Simulation summary

When Ba₂Sr₃CaMg₂Si₄O₁₆ in P3m1 is calculated with r2SCAN meta-GGA, the powder d_eff is 0.08 pm/V, the largest nonlinear optical coefficient d with fundamental and second harmonic polarised in the same direction is 0.11 pm/V and the Miller's delta is 0.008 pm/V.
When Cr5B in I-4m2 is calculated with r2SCAN meta-GGA, the ΔHf is -0.1 eV per atom.
We ran r2SCAN meta-GGA on La₂YSn₂ in P4/mbm and found that its magnetic Curie temperature is 45 K, its molecular-field ordering temperature is 54 K, its TCW is 52 K and its total magnon bandwidth W_mag is 202 meV.
When ZnIn₂SnAs₄ in I4̄2m is calculated with SG4, the elastic modulus C44 is 37.10 GPa, the ν (Hill average) is 0.297, the polycrystalline longitudinal sound velocity is 4.144 km s⁻¹, the shear sound speed (polycrystalline) is 2.225 km s⁻¹ and the Debye temperature ΘD from the average sound velocity is 248.1 K.
We ran r2SCAN meta-GGA on CsK2AlO3 in C2/m and found that its electron effective mass along an axis tilted 17 degrees from [101] is 0.41 m₀, its electron effective mass along b is 0.43 m₀ and its electron effective mass along an axis tilted 18 degrees from [101̄] is 0.49 m₀.
We ran r2SCAN+U on BaV₁₃O₁₈ in P1 and found that its electron effective mass mn* (density of states) is 11 m₀, its effective density of states in the conduction band at 300 K is 9.4e+20 per cm³, its gap to the next-higher conduction band in the same spin channel is 0.12 eV, its mh is 30 m₀, its hole DOS mass mdh is 12 m₀ and its NV (300 K) is 1e+21 per cm³.
When BaSrNH in P6₃mc is calculated with HSE06 hybrid DFT, the computed Eg is 2.4 eV.
When Sn4GeSe5 in I4 is calculated with r2SCAN+SOC (remark: The undoped crystal's own electrons and holes change the coefficient by 10 μV/K or more up to 10¹⁹ per cm³ at 600 K and up to 10²⁰ at 900 K, and the second set's often at heavier doping and lower temperature too. Those values hang on the gap, and on giving electrons and holes the same relaxation time. r2SCAN usually makes a gap too narrow. HSE06 gives these bands a gap of 0.34 eV), the intrinsic S at T = 300 K (DOS scattering model) is -10 μV/K, the intrinsic S at T = 600 K (DOS scattering model) is -51 μV/K and the intrinsic S at T = 900 K (DOS scattering model) is -45 μV/K.
We ran DFT (PBEsol) on TiW₂C₂ in Immm and found that its lowest Γ-point phonon frequency excluding acoustic modes (imaginary reported as negative) is 158.4 cm^-1.
We ran rMS-RPBEl on FeCu₂Al₄ in R3̄m and found that its density of states within about 0.2 eV of the Fermi energy is 0.330 states/eV per atom.
When Li₂CdSiSe₄ in I4̄ (-2.4% strain along the [100] axis, no transverse cell relaxation) is calculated with PET-OMat-S (machine-learned potential), the lowest Γ-point phonon frequency excluding acoustic modes (imaginary reported as negative) is 56.51 cm^-1.
When V_Ca⁰ in Cs₂CaF₄ in I4/mmm (under calcium-rich conditions) is calculated with r2SCAN meta-GGA, the ΔM_tot is 0.0 Bohr magnetons.
We ran r2SCAN meta-GGA on a-Zr₇₆Ni₂₄ (remark: a learned potential made the glass) and found that its Kubo–Greenwood ρdc at 300 K is 155 micro-ohm cm.
We ran SCAN+rVV10 on In₂AlN₂P in Pm and found that its density of states within about 0.4 eV of the Fermi energy is 0.049 states/eV per atom.
When K₄HgSb₂ in R3̄m is calculated with r2SCAN+rVV10, the Bader partial charge averaged over K sites is 0.76 e, the Bader partial charge averaged over Hg sites is -0.54 e and the Bader partial charge averaged over Sb sites is -1.25 e.
When Ba₂Zn₃Ge in Fmmm is calculated with r2SCAN meta-GGA, the Vzz(Ge) is -2.18 ×10²¹ V/m², the electric field gradient asymmetry η at the germanium nucleus is 0.45, the Ge NQCC (absolute value) is 10.3 MHz and the highest nuclear quadrupole resonance frequency of germanium is 1.70 MHz.
We ran r2SCAN meta-GGA on the (0001) facet of Sc₄Zr₂Si₃B₃Se₃ in P6̄2m and found that its surface energy σ is 1.4 J/m^2.
When Sc₃AsP in Pmmn is calculated with r2SCAN meta-GGA, the average Bader volume of Sc is 12.8 Å^3, the average Bader volume of As is 32.8 Å^3 and the average Bader volume of P is 28.7 Å^3.
We ran HSE06 hybrid DFT on LiLa₂CuO₂Se₂ in P4̄m2 (lattice parameters set to LiLa₂CuO₂S₂ values) and found that its computed direct gap Eg,dir is 3.115 eV.
When NbTa₂W₃ in Amm2 is calculated with DFT (PBEsol), the lowest Γ-point phonon frequency excluding acoustic modes (imaginary reported as negative) is 119.0 cm^-1, the electron-phonon mass enhancement parameter λ is 0.325 and the electronic mean free path at T = 300 K is 12.23 nm.
We ran r2SCAN meta-GGA on Sc₁₁Cu₄Al₉ in Cmmm and found that its interband contribution to ε2 at 0.5 eV is 56, its interband contribution to ε2 at 0.75 eV is 41, its interband contribution to ε2 at 1 eV is 31, its interband contribution to ε2 at 1.25 eV is 26, its interband contribution to ε2 at 1.5 eV is 27 and its interband contribution to ε2 at 2 eV is 22.
We ran r2SCAN meta-GGA on Ca₅Pt₂Ag₂ in Cmce and found that its N_3d(EF) of Ca in states/(eV·Ca atom) is 0.39, its N_5d(EF) of Pt in states/(eV·Pt atom) is 0.13 and its N_4d(EF) of Ag in states/(eV·Ag atom) is 0.019.
We ran r2SCAN+SOC on n-type conduction in calcium carbonate in P321 and found that its thermopower at 600 K for a doping level of 1e+18 cm⁻³ is -709 μV/K, its thermopower at 600 K for a doping level of 1e+19 cm⁻³ is -511 μV/K, its thermopower at 600 K for a doping level of 1e+20 cm⁻³ is -318 μV/K and its thermopower at 600 K for a doping level of 1e+21 cm⁻³ is -154 μV/K.
We ran r2SCAN+U on BaFe₃(PO₄)₃ in Imma and found that its a-axis hole effective mass is 24 m₀.